Computed values

| formula | symmetry | theory | result |
|---|---|---|---|
| InNiGe | P21/m | r²SCAN | unit cell volume 1287 Å³; number of formula units Z 24 |
| Hg3Pb2SnCa3O6Cl6 | Cm | GGA-PBEsol | unit cell volume 846.7 Å³; number of formula units Z 2; volume per atom 20.16 Å³ |
| stannous chloride (SnCl2) | P-3m1 | rev-vdW-DF2 | unit cell volume 89.01 Å³; number of formula units Z 1 |
| Li2NaTaS4 | P-42m | DFT-LDA | unit cell volume 234.7 Å³; number of atoms in the cell 8 |
| Ni4Cu2Si3S9 | Imm2 | GGA-PBEsol | unit cell volume 583.2 Å³; number of atoms in the cell 36 |
| Pd2PtZr | P4/mmm | r²SCAN | unit cell volume (Z = 1) 64.43 Å³; volume per atom 16.11 Å³ |
| Hf2SnSiO8 | Immm | SevenNet-l3i5 (machine-learned potential) | unit cell volume 275.1 Å³; number of formula units Z 2 |
| CdPb4S5 | I4/m | r²SCAN | unit cell volume 509.5 Å³; number of atoms in the cell 20 |
| SrRb2SbI | P4/nmm | optB86b-vdW | unit cell volume (Z = 2) 470.6 Å³; volume per atom 47.06 Å³ |
| Hf3Ge2 | P4/mbm | PET-OMAD-S (machine-learned potential) | unit cell volume 183.7 Å³; number of formula units Z 2 |
| AlLiCs2Cl6 | P-3m1 | r²SCAN+rVV10 | unit cell volume (10 atoms) 261.0 Å³ |
| Co2NiCu2 | R-3m | PET-OMat-S (machine-learned potential) | unit cell volume (hexagonal axes, 15 atoms) 167.9 Å³ |